Computed values

[r²SCAN+SOC] Cs2BaPa2O7 (I4/mmm, tetragonal): valence spin splitting = 0.00 meV, valence spin splitting coefficient α = 0.00 eV Å, conduction spin splitting = 0.00 meV, conduction spin splitting coefficient α = 0.00 eV Å
[r²SCAN+U] NiGe2O5 (P-1, triclinic): calculated least direct gap = 2.47 eV
[LAK] Pb2CGe (R3m, rhombohedral): density of states within about 0.2 eV of the Fermi level = 0.216 states/eV per atom
[r2SCAN] YPtAl (Pnma), (101) surface, ending in YPt over Y: tensile surface stress averaged over directions = 2.0 N/m
[r²SCAN+rVV10] TlSbH2Cl8 (P-1, triclinic): mean on site force constant (Tl) = 19 N/m, mean on site force constant (Sb) = 322 N/m, mean on site force constant (H) = 143 N/m, mean on site force constant (Cl) = 103 N/m
[mBEEF] ordered Cd0.5Hg0.5S0.5Se0.5 (R3m, rhombohedral) (remark: doubtful: the gap is so narrow that the bands may be inverted): electron effective mass = 0.04 m_e
[r²SCAN+rVV10] Ga20.8Zn13W5.5O60.7 glass (remark: a learned potential made the glass; this method failed its lab check; its conductivities tend to be low): Allen-Feldman thermal conductivity at 300 K = 0.715 W/(m K), thermal diffusivity at 300 K = 0.290 mm²/s
[HSE06] KTlGe2H6 (Pm): formation energy = 0.0 eV/atom
[r2SCAN] Ca2B6O11(100) surface (P2_1/c, monoclinic): surface energy = 0.8 J/m2
[r²SCAN, from the Fermi surface] Pd4Al3Ge (R3, rhombohedral): mean plasma frequency = 4.55 eV
[r²SCAN+rVV10] C32H20Co2N2O8 (C2/m): field gradient Vzz (N) = -7.81 ×10²¹ V/m², field gradient's asymmetry (N) = 0.42, quadrupole coupling size (N) = 3.86 MHz, highest NQR line (N) = 3.30 MHz, field gradient Vzz (Co) = -8.49 ×10²¹ V/m², field gradient's asymmetry (Co) = 0.13
[HSE06+SOC] ilmenite MgSnO3, electrons: Seebeck coefficient at 600 K (doping 1e+18 per cm³) = -436 μV/K, Seebeck coefficient at 600 K (doping 1e+19 per cm³) = -243 μV/K, Seebeck coefficient at 600 K (doping 1e+20 per cm³) = -88 μV/K
[r²SCAN+rVV10] C8H14O6 (P2_1, monoclinic): formation energy = -0.5 eV/atom
[r²SCAN+U+rVV10] Pb2CrCl6 (P2_1/c, monoclinic): energy above hull = 33 meV/atom, density = 5.14 g/cm³, formation energy with spin-orbit coupling = -1.272 eV/atom
[r²SCAN+SOC] Sr6Si2NF (Fm-3m) (remark: The undoped crystal's own electrons and holes change the coefficient by 10 μV/K or more up to 10¹⁹ per cm³ at 600 K and up to 10¹⁹ at 900 K, and the second set's often at heavier doping and lower temperature too. Those values hang on the gap, and on giving electrons and holes the same relaxation time. r2SCAN usually makes a gap too narrow. HSE06 gives these bands a gap of 0.38 eV): undoped conductivity over relaxation time (300 K) = 0.042 ×10¹⁸ per Ω m s, undoped conductivity over relaxation time (600 K) = 0.74 ×10¹⁸ per Ω m s, undoped conductivity over relaxation time (900 K) = 2.4 ×10¹⁸ per Ω m s
[r2SCAN] Ag2AuF (P4/mmm, tetragonal): shear modulus = 12.5 GPa, Young's modulus = 36.2 GPa, Poisson ratio = 0.45, density = 11.7 g/cm³, hydrostatic bulk modulus = 115 GPa, universal anisotropy index = 7.8
[r2SCAN] YCo4Al8 (I4/mmm, tetragonal): resistivity times mean free path along worst axis = 34.7 ×10⁻¹⁶ Ω m², spin polarisation of current = 66 %
[r²SCAN+SOC] LaCuMgSe3 (P2_1/m, monoclinic), holes (remark: The undoped crystal's own electrons and holes change the coefficient by 10 μV/K or more up to 10¹⁸ per cm³ at 900 K, and the second set's often at heavier doping and lower temperature too. Those values hang on the gap, and on giving electrons and holes the same relaxation time. r2SCAN usually makes a gap too narrow. HSE06 gives these bands a gap of 1.49 eV): Seebeck coefficient at 600 K (doping 1e+18 per cm³) = 653 μV/K, Seebeck coefficient at 600 K (doping 1e+19 per cm³) = 455 μV/K, Seebeck coefficient at 600 K (doping 1e+20 per cm³) = 257 μV/K, Seebeck coefficient at 600 K (doping 1e+21 per cm³) = 69 μV/K
[r²SCAN+rVV10] ScPdSb(110)/GaAs(110) interface: work of separation = 1.22 J/m², shortest distance across = 2.48 Å, interface dipole = -0.388 eV
[HSE06] ordered Sn0.5Ge0.5InP2 (Fmm2, orthorhombic): density of states within about 0.2 eV of the Fermi level = 0.063 states/eV per atom
[r2SCAN] Ba2SrCaNi (P4/mmm, tetragonal): nearest neighbours (Ca–Ni) = 2.94 Å, nearest neighbours (Ba–Ni) = 3.08 Å, nearest neighbours (Ba–Sr) = 4.26 Å
[HSE06+SOC] Sr8CaP6 (R-3, rhombohedral): undoped Seebeck coefficient (a, 600 K) = -640 μV/K, undoped Seebeck coefficient (a, 900 K) = -461 μV/K, undoped Seebeck coefficient (c, 600 K) = 398 μV/K, undoped Seebeck coefficient (c, 900 K) = 247 μV/K
[r²SCAN+rVV10] HfSnBr6 (P-31c): mean Bader charge (Hf) = 2.30 e, mean Bader charge (Sn) = 1.22 e, mean Bader charge (Br) = -0.59 e
[r2SCAN] rhombohedral LaOF (R-3m), F 1s core level, reference: LiF, in space group 225: binding energy shift = 1.40 eV, initial state part of the shift = 2.82 eV, screening part of the shift = -1.43 eV